Computed values

Within r2SCAN+U+rVV10, Pd2NiI6 (C2/m, #12) is found to have an E above hull of 65 meV/atom, a DOS at the Fermi level of 0.08 per eV per atom, a bare electronic specific heat coefficient γ of 1.71 mJ/(mol K²), a volumetric mass density of 5.87 g/cm^3 and a formation energy with SOC of -0.198 eV per atom. Within r²SCAN, amorphous zirconium-aluminum-nickel (55 at.% Zr, 27 at.% Al and 18 at.% Ni) (remark: a learned potential made the glass) is found to have a phonon contribution to the entropy at 300 K of 4.03 k_B per atom and a zero-point energy of 32.5 meV/atom. Ga2AgLa (Pnma, #62) was studied in r²SCAN, where its E above hull equals 38 meV/atom, its atomisation energy per atom equals 3.70 eV per atom, its DOS at the Fermi level equals 0.10 per eV per atom, its bare electronic specific heat coefficient γ equals 0.92 mJ/(mol K²) and its volumetric mass density equals 7.58 g/cm^3. Co2P (dicobalt phosphide) (Pnma, #62) was studied in r²SCAN, where its E above hull equals 50 meV/atom, its atomisation energy per atom equals 4.69 eV per atom, its DOS at the Fermi level equals 0.25 per eV per atom, its bare electronic specific heat coefficient γ equals 1.80 mJ/(mol K²) and its volumetric mass density equals 7.75 g/cm^3. When Co2P (Pnma) is measured, the density is 7.546 g/cm³ (x-ray). PdHBr6 (C2/m, #12) was studied in PBEsol+DMFT, where its electronic specific-heat coefficient γ equals 11.536 mJ/(mol K²). Within r²SCAN, GaAu4Ag2Ca (R-3m, #166) is found to have an E above hull of 118 meV/atom, an atomisation energy per atom of 3.33 eV per atom, a DOS at the Fermi level of 0.25 per eV per atom, a bare electronic specific heat coefficient γ of 4.72 mJ/(mol K²), a volumetric mass density of 12.45 g/cm^3 and a formation energy with SOC of -0.288 eV per atom. Within r²SCAN, Pd4Pt5In4 (I4/m) is found to have an E above hull of 48 meV/atom, an atomisation energy per atom of 4.66 eV per atom, a DOS at the Fermi level of 0.38 per eV per atom, a bare electronic specific heat coefficient γ of 11.6 mJ/(mol K²), a volumetric mass density of 14.38 g/cm^3 and a formation energy with SOC of -0.447 eV per atom. Within r²SCAN, YPt6Ga (P4/mmm) is found to have an E above hull of 17 meV/atom, an atomisation energy per atom of 5.88 eV per atom, a DOS at the Fermi level of 0.69 per eV per atom, a bare electronic specific heat coefficient γ of 13.04 mJ/(mol K²), a volumetric mass density of 17.15 g/cm^3 and a formation energy with SOC of -0.711 eV per atom. Within PBEsol+DMFT, Cr6Ta7 (R-3m, #166) is found to have an electronic specific-heat coefficient γ of 34.37 mJ/(mol K²). Within PBEsol+DMFT, Ir3Nb2Mg (P4/mmm, #123) is found to have an electronic specific-heat coefficient γ of 12.882 mJ/(mol K²). BiFe13Pr6 (I4/mcm, #140) was studied in r²SCAN, where its E above hull equals 28 meV/atom, its DOS at the Fermi level equals 0.69 per eV per atom, its bare electronic specific heat coefficient γ equals 32.4 mJ/(mol K²), its volumetric mass density equals 7.40 g/cm^3 and its total moment (4f moments not included) equals 0.00 μB per formula unit. Within r²SCAN, amorphous Zr51Al28Si21 (remark: a learned potential made the glass) is found to have a phonon contribution to the entropy at 300 K of 3.51 k_B per atom and a zero-point energy of 38.8 meV/atom. Sr2SeBr2F (Ibam) was studied in r2SCAN+rVV10, where its E above hull equals 70 meV/atom, its atomisation energy per atom equals 4.39 eV per atom, its DOS at the Fermi level equals 0.17 per eV per atom, its bare electronic specific heat coefficient γ equals 2.46 mJ/(mol K²) and its volumetric mass density equals 4.51 g/cm^3. Ta2Zn4O9 (P-3c1, #165) was studied in r2SCAN, quasi-harmonic to first order, at constant pressure, with the electrons' part, if any, where its C_P (r²SCAN, T = 300 K) equals 300 J/(mol K). CoMg14Y (Pm, #6) was studied in r²SCAN, where its E above hull equals 79 meV/atom, its atomisation energy per atom equals 2.00 eV per atom, its DOS at the Fermi level equals 0.41 per eV per atom, its bare electronic specific heat coefficient γ equals 15.7 mJ/(mol K²) and its volumetric mass density equals 2.26 g/cm^3. Within r²SCAN, V3CrIn2C2 (P3m1) is found to have an E above hull of 65 meV/atom, an atomisation energy per atom of 5.02 eV per atom, a DOS at the Fermi level of 0.39 per eV per atom, a bare electronic specific heat coefficient γ of 7.36 mJ/(mol K²) and a volumetric mass density of 7.10 g/cm^3. Within r²SCAN, Ca6RhAg5 (Cmmm) is found to have an E above hull of 32 meV/atom, an atomisation energy per atom of 2.98 eV per atom, a DOS at the Fermi level of 0.58 per eV per atom, a bare electronic specific heat coefficient γ of 16.6 mJ/(mol K²) and a volumetric mass density of 5.10 g/cm^3. LaMn2AlGaB (P4mm) was studied in PBEsol+DMFT, where its electronic specific-heat coefficient γ equals 41.616 mJ/(mol K²). Ir2Sc2B (C2/m, #12) was studied in PET-MAD, harmonic, at constant volume, on a structure that the potential relaxed and DFT didn't, where its harmonic vibrational heat capacity at T = 298 K using a machine-learning force field (MLFF) equals 107.5 J/(mol K). Within r²SCAN, YPdCu2Ga4 (R-3m) is found to have an E above hull of 103 meV/atom, an atomisation energy per atom of 3.84 eV per atom, a DOS at the Fermi level of 0.33 per eV per atom, a bare electronic specific heat coefficient γ of 6.32 mJ/(mol K²) and a volumetric mass density of 7.62 g/cm^3. amorphous Ti-La-Hf-O (cation ratio Ti:La:Hf = 48:35:17) was studied in r2SCAN+rVV10 (remark: a learned potential made the glass), where its phonon contribution to the entropy at 300 K equals 2.48 k_B per atom and its zero-point energy equals 66.3 meV/atom. Within r²SCAN, Sn2ZnAgSr (I-4m2, #119) is found to have an E above hull of 5 meV/atom, an atomisation energy per atom of 2.92 eV per atom, a DOS at the Fermi level of 0.22 per eV per atom, a bare electronic specific heat coefficient γ of 2.60 mJ/(mol K²), a volumetric mass density of 6.59 g/cm^3 and a formation energy with SOC of -0.387 eV per atom. V4Mn2Fe3 (P-3m1) was studied in r²SCAN, where its E above hull equals 40 meV/atom, its atomisation energy per atom equals 4.47 eV per atom, its DOS at the Fermi level equals 0.46 per eV per atom, its bare electronic specific heat coefficient γ equals 9.90 mJ/(mol K²) and its volumetric mass density equals 6.89 g/cm^3. Ti2PdNi3Al2 (P3m1) (+1% uniaxial strain along [1-100]) was studied in PBEsol+DMFT, where its electronic specific-heat coefficient γ equals 17.672 mJ/(mol K²).